Simulation summary

r2SCAN run on orthorhombic Ca2LaLiS3Se [No. 62] finished: unit-cell volume (Z = 4) = 776.3 Å³
r2SCAN run on monoclinic W-Mo-Cd compound W8MoCd [No. 12] finished: unit-cell volume (40 atoms) = 650.4 Å³
r²SCAN+rVV10 run on monoclinic nickel rhodium arsenide NiRhAs6 [No. 12] finished: cell volume V = 592.0 Å³, number of atoms in the cell = 32
PBEsol run on cubic calcium magnesium tungstate [No. 225] finished: volume of the conventional unit cell = 468.3 Å³, number of formula units Z = 4, volume per atom = 11.71 Å³
GAM run on orthorhombic rhodium gallium sulfide RhGaS [No. 31] finished: unit cell volume (Z = 2) = 104.5 Å³
PET-OMat-S (machine-learned potential) run on orthorhombic Ti-Nb-Co-Al compound TiNbCo5Al [No. 25] finished: unit cell volume = 98.19 Å³, number of formula units Z = 1
rigid-ion Morse (force field) run on monoclinic magnesium oxide [No. 8] finished: unit-cell volume = 193.8 Å³, number of atoms in the cell = 16
rVV10 run on BiS2 [C2/m] finished: unit cell volume (Z = 8) = 600.0 Å³
PBEsol run on LiCuS [P4/nmm] finished: cell volume = 84.25 Å³, number of formula units Z = 2, volume per atom = 14.04 Å³
r2SCAN run on hexagonal potassium gallium germanide KGaGe [No. 194] finished: unit cell volume = 167.3 Å³, number of formula units Z = 2
r2SCAN run on tetragonal zinc tin antimonide [No. 122] finished: unit-cell volume = 504.6 Å³, number of formula units Z = 4, volume per atom = 31.54 Å³
HSE06 run on tetragonal beryllium phosphorus nitride [No. 82] finished: cell volume V (14 atoms) = 126.7 Å³, volume per atom = 9.050 Å³
MS-PBEl run on cubic Zr-Ti-Mo-Cu compound ZrTiMoCu [No. 216] finished: unit cell volume = 263.2 Å³, number of formula units Z = 4, volume per atom = 16.45 Å³
PBEsol run on tetragonal gallium bismuth selenide Ga2BiSe4 [No. 126] finished: volume of the unit cell = 744.2 Å³, number of formula units Z = 4, volume per atom = 26.58 Å³
MACE-MPA-0 (machine-learned potential) run on monoclinic CN2Sc6 [No. 12] finished: unit cell volume (Z = 2) = 297.7 Å³
PET-OMAD-S+D3(BJ) (machine-learned potential) run on monoclinic cadmium strontium tungsten oxide Cd2SrWO6 [No. 12] finished: unit cell volume (20 atoms) = 268.6 Å³
LDA run on BaBePH [P3m1] finished: conventional cell volume (Z = 1) = 65.60 Å³
r²SCAN+rVV10 run on KTmSe2 [R-3m] finished: unit cell volume (hexagonal axes) = 331.3 Å³, number of atoms in the cell = 12
r2SCAN run on orthorhombic V-Pd-Pt compound V2PdPt3 [No. 65] finished: volume of the unit cell (Z = 2) = 175.6 Å³
r2SCAN run on orthorhombic C2N4Ti3Zr3 [No. 25] finished: unit cell volume = 133.8 Å³, number of formula units Z = 1
r2SCAN run on Mg4Al6O12Te [I-43m] finished: unit cell volume (46 atoms) = 656.4 Å³
PBE run on spinel magnesium gallate [No. 227] finished: cell volume = 613.2 Å³, number of atoms in the cell = 56, volume per atom = 10.95 Å³
HISS run on rhombohedral Hg3STe3Zn [No. 160] finished: unit cell volume (hexagonal axes, 24 atoms) = 732.3 Å³, volume per atom = 30.51 Å³
r2SCAN run on monoclinic K-Au-Bi compound K4AuBi [No. 15] finished: unit-cell volume = 968.4 Å³, number of formula units Z = 4